Computed values

Cu2ZnSiO4 [#12] | PBEsol | cell volume V: 165.2 Å³ | number of formula units Z: 2